First-principles data

tetragonal ZrAuGa<sub>2</sub> [P4/mmm] | DFT (r2SCAN) | unit-cell volume (Z = 1) 69.84 Å³
rhombohedral CdMnSe<sub>2</sub> [R3m] | DFT (PBEsol) (remark: not the ground state) | volume of the conventional unit cell (hexagonal axes, 12 atoms) 318.7 Å³
In4GaAs2Sb3 [I-4m2] | PET-MAD-S 1.6 (machine-learned potential) | cell volume 619.6 Å³ | number of formula units Z 2
monoclinic YCd<sub>4</sub>O(BO<sub>3</sub>)<sub>3</sub> [Cm] | B3LYP | unit cell volume (36 atoms) 442.8 Å³
rhombohedral Cs<sub>2</sub>Au [R-3m] | r2SCAN+rVV10 | unit cell volume (hexagonal axes, 9 atoms) 580.9 Å³ | volume per atom 64.54 Å³
Ag8AlGa5 [Pm] | PET-MAD-S 1.6 (machine-learned potential) | unit cell volume (14 atoms) 238.4 Å³ | volume per atom 17.03 Å³
δ-Ni<sub>2</sub>Al<sub>3</sub> | EAM (force field) | volume of the unit cell (Z = 1) 78.66 Å³ | volume per atom 15.73 Å³
tetragonal Nb<sub>5</sub>Ge<sub>3</sub> [I4/mcm] | revPBE | unit-cell volume (Z = 4) 545.6 Å³